Computed values

With r2SCAN meta-GGA, we obtain for MgAg<sub>2</sub>SiTeSe<sub>3</sub> (P1, no. 1) a volume of 26.5 Å³ per atom.
Calculations on IrCoNi<sub>2</sub>Si<sub>8</sub> (R-3m, no. 166) (under an applied pressure of 6 GPa) with GFN1-xTB (tight binding) yield a volume of 14.3 Å³ per atom.
With r2SCAN meta-GGA, we obtain for LaZnIn<sub>5</sub> (P4/mmm, no. 123) a volume of 25.7 Å³ per atom.
Calculations on BaCa2Sn4 (Immm) with HSE06 hybrid DFT yield a volume of 32.9 Å³ per atom.
With r2SCAN meta-GGA, we obtain for Fe<sub>2</sub>UO<sub>6</sub> (P-31m, no. 162) a volume of 11.4 Å³ per atom.
With DFT (PBEsol), we obtain for RbAu<sub>3</sub>Sn (R3m, no. 160) a volume of 27.4 Å³ per atom.
With r2SCAN meta-GGA, we obtain for ZrTa2C2 (R-3m) a volume of 13.5 Å³ per atom.
With r2SCAN+rVV10, we obtain for Mn<sub>2</sub>Co<sub>3</sub>Al (Cmmm, no. 65) a volume of 11.3 Å³ per atom.
With HISS, we obtain for ZrNiCuSi<sub>2</sub> (I-4m2, no. 119) (ε_[100] = -1.2%, uniaxial) a volume of 13.6 Å³ per atom.
With r2SCAN meta-GGA, we obtain for Nb8Au (I4/mmm) a volume of 17.9 Å³ per atom.
With GFN1-xTB (tight binding), we obtain for In<sub>2</sub>Ga<sub>3</sub>As<sub>5</sub> (Cm, no. 8) a volume of 24.6 Å³ per atom.
With r2SCANh, we obtain for MgCdSe2 (P-4m2) a volume of 27.4 Å³ per atom.